At the r2SCAN + spin-orbit coupling level, orthorhombic Cs₅SbS₄F₂ (Amm2) shows a r2SCAN gap with the coupling of 2.62 eV.